DFT results

According to r²SCAN+rVV10, C6H14N4O4S (C2/c) has a density-of-states mass of conduction electrons of 5.2 m0, a conduction band effective density of states Nc at room temperature of 3e+20 cm⁻³, a ΔE to next CB of 0.29 eV, a valence-band hole effective mass of 39 m0, a hole DOS mass mdh of 21 m0 and a Nv at room temperature of 2.5e+21 cm⁻³.

At the r²SCAN+rVV10 level, Ba₄ZrSe₆ (R-3c, No. 167) shows a density-of-states mass of conduction electrons of 6.0 m0, a conduction band effective density of states Nc at room temperature of 3.7e+20 cm⁻³, a ΔE to next CB of 0.04 eV, a valence-band hole effective mass of 2.1 m0, a hole DOS mass mdh of 3.4 m0 and a Nv at room temperature of 1.6e+20 cm⁻³.

At the r²SCAN+rVV10 level, EuSn₃I₈ (R-3m, No. 166) shows a density-of-states mass of conduction electrons of 0.49 m0, a conduction band effective density of states Nc at room temperature of 8.6e+18 cm⁻³, an energy of the next same-spin conduction band above the lowest conduction band of 0.04 eV, an E_CBM(opposite spin) − E_CBM of 0.00 eV, a valence-band hole effective mass of 15 m0 and a hole DOS mass mdh of 5.9 m0.

At the r²SCAN level, Rb₃CuGe₄ (Pmmn, No. 59) shows a density-of-states mass of conduction electrons of 0.92 m0, a conduction band effective density of states Nc at room temperature of 2.2e+19 cm⁻³, a ΔE to next CB of 0.00 eV, a valence-band hole effective mass of 0.54 m0, a hole DOS mass mdh of 3.3 m0 and a Nv at room temperature of 1.5e+20 cm⁻³.

According to r²SCAN+rVV10, Rb₂Sc₂SnS₆ (C2/m, No. 12) has a density-of-states mass of conduction electrons of 1.8 m0, a conduction band effective density of states Nc at room temperature of 6.1e+19 cm⁻³, a ΔE to next CB of 1.23 eV, a valence-band hole effective mass of 1.2 m0, a hole DOS mass mdh of 2.8 m0 and a Nv at room temperature of 1.2e+20 cm⁻³.

At the r²SCAN level, CaAlO(BO₃) (Ccc2, No. 37) shows a density-of-states mass of conduction electrons of 0.53 m0, a conduction band effective density of states Nc at room temperature of 9.8e+18 cm⁻³, a ΔE to next CB of 1.67 eV, a valence-band hole effective mass of 17 m0, a hole DOS mass mdh of 13 m0 and a Nv at room temperature of 1.2e+21 cm⁻³.

At the r²SCAN level, Tl2Pb2NpO6 (C2/m) shows a density-of-states mass of conduction electrons of 0.66 m0, a conduction band effective density of states Nc at room temperature of 1.3e+19 cm⁻³, an energy of the next same-spin conduction band above the lowest conduction band of 0.21 eV, an E_CBM(opposite spin) − E_CBM of 0.14 eV, a valence-band hole effective mass of 39 m0 and a hole DOS mass mdh of 14 m0.

At the r²SCAN+rVV10 level, C₁₂H₁₁NO₃ (Pc, No. 7) shows a density-of-states mass of conduction electrons of 5.4 m0, a conduction band effective density of states Nc at room temperature of 3.2e+20 cm⁻³, a ΔE to next CB of 0.00 eV, a valence-band hole effective mass of 4.7 m0, a hole DOS mass mdh of 8.0 m0 and a Nv at room temperature of 5.7e+20 cm⁻³.

According to r²SCAN+U, Tl₂FeF₅ (P4/mmm, No. 123) has a density-of-states mass of conduction electrons of 49 m0, a conduction band effective density of states Nc at room temperature of 8.6e+21 cm⁻³, an energy of the next same-spin conduction band above the lowest conduction band of 0.00 eV, a valence-band hole effective mass of 1.1 m0, a hole DOS mass mdh of 1.4 m0 and a Nv at room temperature of 4e+19 cm⁻³.

According to r²SCAN+rVV10, C₁₂H₁₁N₃O (P2₁, No. 4) has a density-of-states mass of conduction electrons of 8.8 m0, a conduction band effective density of states Nc at room temperature of 6.6e+20 cm⁻³, a ΔE to next CB of 0.00 eV, a valence-band hole effective mass of 4.5 m0, a hole DOS mass mdh of 5.3 m0 and a Nv at room temperature of 3e+20 cm⁻³.

At the r²SCAN+rVV10 level, Sr5GeSb2 (Pnma) shows a density-of-states mass of conduction electrons of 0.65 m0, a conduction band effective density of states Nc at room temperature of 1.3e+19 cm⁻³, a ΔE to next CB of 0.00 eV, a valence-band hole effective mass of 1.7 m0, a hole DOS mass mdh of 2.6 m0 and a Nv at room temperature of 1.1e+20 cm⁻³.

At the r²SCAN level, KLiY2O4 (Cmcm) shows a density-of-states mass of conduction electrons of 0.94 m0, a conduction band effective density of states Nc at room temperature of 2.3e+19 cm⁻³, a ΔE to next CB of 0.10 eV, a valence-band hole effective mass of 3.6 m0, a hole DOS mass mdh of 6.9 m0 and a Nv at room temperature of 4.6e+20 cm⁻³.